With r2SCAN+rVV10, we obtain for C16H19 in P-1 a cell volume (Z = 2) of 575.4 Å³.

With DFT (r2SCAN), we obtain for AgCs3 in P-62m a unit cell volume (Z = 2) of 682.2 Å³.

Calculations on Li2IrReO6 in R3 with DFT-PBEsol yield a cell volume V (hexagonal axes) of 295.6 Å³ and a number of formula units Z of 3.

With DFT-PBEsol, we obtain for GaAl3Fe4Ge4 in I4mm a volume of the unit cell of 335.5 Å³ and a number of formula units Z of 2.

Calculations on Al5Co6Ti in Cmmm with r2SCAN+rVV10 yield a unit-cell volume of 274.7 Å³ and a number of atoms in the cell of 24.

With PET-OMat-S (machine-learned potential), we obtain for Sn4NiPd in P4/mmm a cell volume V (Z = 1) of 133.4 Å³.

With DFT-PBEsol, we obtain for hcp Sc in P63/mmc a conventional cell volume of 47.28 Å³, a number of atoms in the cell of 2 and a volume per atom of 23.64 Å³.

Calculations on LaCoSiP in P4/nmm with DFT-PBEsol yield a unit cell volume (Z = 2) of 145.7 Å³.

With AM05, we obtain for BiHgNaBr3Cl3 in P1 a unit cell volume (9 atoms) of 303.6 Å³.

With DFT (r2SCAN), we obtain for Cd2Pb2SSe3 in R3m a unit-cell volume (hexagonal axes) of 607.6 Å³ and a number of formula units Z of 3.

Calculations on 3R-TaS2 with HSE06+D3(BJ) yield a cell volume V (hexagonal axes) of 163.7 Å³, a number of formula units Z of 3 and a volume per atom of 18.19 Å³.

With SCAN, we obtain for ScMgS2 in R-3m a volume of the conventional unit cell (hexagonal axes) of 211.2 Å³ and a number of formula units Z of 3.

Calculations on Al2CaGe2 in P-3m1 with DFT (r2SCAN) yield a cell volume V of 107.6 Å³, a number of atoms in the cell of 5 and a volume per atom of 21.53 Å³.

Calculations on Co4Si in P-1 with DFT (r2SCAN) yield a cell volume (Z = 4) of 212.8 Å³.

Calculations on SnTa3Se6 in P63/mcm with MACE-MPA-0 (machine-learned potential) yield a unit cell volume (20 atoms) of 484.7 Å³ and a volume per atom of 24.23 Å³.

Calculations on Cs2Pb2BrCl5 in Cm with r2SCAN+rVV10 yield a cell volume V of 673.3 Å³ and a number of formula units Z of 2.

Calculations on Al4Ag in C2/m with vdW-DF-cx yield a volume of the conventional unit cell (10 atoms) of 165.5 Å³.

Calculations on Zn2Ag2La in Fmmm with PET-OMAD-S (machine-learned potential) yield a unit cell volume of 401.8 Å³ and a number of formula units Z of 4.

Calculations on NbRu2O6 in Cmmm with DFT (r2SCAN) yield a volume of the conventional unit cell of 395.6 Å³ and a number of formula units Z of 4.

Calculations on GaZn3RbS5 in C2/c with r2SCANh yield a cell volume V of 3587 Å³ and a number of atoms in the cell of 160.

Calculations on Pt2Li in Fd-3m with DFT (r2SCAN) yield a unit cell volume (24 atoms) of 401.8 Å³ and a volume per atom of 16.74 Å³.

Calculations on cinnabar-type HgO in P3121 with DFT (LDA) yield a unit cell volume of 83.67 Å³, a number of formula units Z of 3 and a volume per atom of 13.95 Å³.

With r2SCAN+rVV10, we obtain for PbI2 in Fm-3m a conventional cell volume (12 atoms) of 485.6 Å³ and a volume per atom of 40.47 Å³.

Calculations on Sc5ZrN4 in C2/m with DFT (r2SCAN) yield a unit cell volume of 282.6 Å³ and a number of formula units Z of 2.

Calculations on VTaC2 in P4/mmm with DFT-PBEsol yield a cell volume V (4 atoms) of 40.10 Å³ and a volume per atom of 10.02 Å³.

Calculations on Cu5Ni4 in I4/mmm with PET-OMat-S (machine-learned potential) yield a volume of the conventional unit cell (Z = 2) of 202.6 Å³.

Calculations on Na5InS4 in P21/m with PET-MAD-S 1.6 (machine-learned potential) yield a volume of the unit cell of 463.1 Å³ and a number of atoms in the cell of 20.

Calculations on Al7ZnBa2 in P-4m2 with HSE03 yield a volume of the conventional unit cell of 233.5 Å³, a number of formula units Z of 1 and a volume per atom of 23.35 Å³.

With r2SCAN+rVV10, we obtain for C2N2 in Pbca a conventional cell volume of 255.5 Å³ and a number of formula units Z of 4.

With DFT-PBEsol, we obtain for ordered Hf0.25Ti0.25Zr0.5O2 in I-42m a cell volume (24 atoms) of 259.9 Å³.

Calculations on Rb2Ni(SO4)2·6H2O in P21/c with DFT (r2SCAN) yield a unit cell volume (62 atoms) of 670.8 Å³ and a volume per atom of 10.82 Å³.

Calculations on HfSnSe2Te2 in Pm with rVV10 yield a unit-cell volume (6 atoms) of 183.2 Å³.